Calculated properties

When amorphous Hf21.7Sr10.8Al2.6Zr2.2O62.6 is calculated with r²SCAN+rVV10 (remark: a learned potential made the glass), the phonon entropy at 300 K is 2.62 k_B per atom and the zero-point energy is 63.9 meV/atom.
When ZnNiP (F-43m) is calculated with DFT (r2SCAN), the convex hull distance ΔE_hull is 88 meV/atom, the E_coh is 3.47 eV per atom, the N(EF) is 0.42 per eV per atom, the γ_bare is 3.00 mJ/(mol K²) and the calculated density is 6.39 g/cc.
We ran PBEsol+DMFT on the (001) surface of Cr3Co (Cmcm) (8.0 Å film) and found that its electronic heat capacity coefficient is 38.344 mJ/(mol K²).
When Ni2TiTa (P4/mmm) is calculated with PBEsol+DMFT, the electronic heat capacity coefficient is 16.024 mJ/(mol K²).
When Ga2In4Ba (Cmmm) is calculated with DFT (r2SCAN), the convex hull distance ΔE_hull is 71 meV/atom, the E_coh is 2.77 eV per atom, the N(EF) is 0.41 per eV per atom, the γ_bare is 6.72 mJ/(mol K²) and the calculated density is 6.59 g/cc.
We ran PBEsol+DMFT on Ni3Ga (Pm-3m) and found that its electronic heat capacity coefficient is 22.700 mJ/(mol K²). In experiments on it, the Sommerfeld coefficient is 24 mJ/(mol K²) (Cu3Au type).
When ZnNiSb (F-43m) is calculated with DFT (r2SCAN), the convex hull distance ΔE_hull is 0.0 meV/atom, the E_coh is 3.13 eV per atom, the N(EF) is 0.36 per eV per atom, the γ_bare is 2.55 mJ/(mol K²), the calculated density is 8.03 g/cc and the ΔEf with SOC is -0.239 eV per atom.
We ran DFT (r2SCAN) on In3Rh (P4_2/mnm) and found that its convex hull distance ΔE_hull is 0.0 meV/atom, its E_coh is 3.55 eV per atom, its N(EF) is 0.19 per eV per atom, its γ_bare is 1.80 mJ/(mol K²) and its calculated density is 8.37 g/cc.
We ran PBEsol+DMFT on the (001) Pt2Co surface (Cmcm) (7.6 Å film) and found that its electronic heat capacity coefficient is 63.84 mJ/(mol K²).
We ran DFT (r2SCAN) on PdFeZr4 (P4/mcc) and found that its convex hull distance ΔE_hull is 59 meV/atom, its E_coh is 5.49 eV per atom, its N(EF) is 1.10 per eV per atom, its γ_bare is 15.60 mJ/(mol K²) and its calculated density is 7.46 g/cc.
When Cu3Sn with 6/30 of the Cu sublattice occupied by Pt and 2/10 of the Sn sublattice by Al is calculated with DFT (r2SCAN) (remark: it fails the test of stability), the relative formation volume ΔVf/V_elements is -8.20 %, the ΔHf is -0.189 eV/atom and the formation energy relative to competing phases is 0.079 eV/atom.
We ran DFT-PBEsol on Ca2BaC3N6 (C2/m) and found that its average high-frequency dielectric constant is 3.458, its directionally averaged linear coefficient of thermal expansion (CTE) at 300 K is 7.206 ×10⁻⁶ K⁻¹, its Grüneisen parameter at 300 K is 0.738, its heat capacity at 300 K under constant pressure is 210.2 J/(mol K), its entropy (298.15 K) is 246.6 J/(mol K) and its mean long-wavelength refractive index is 1.859.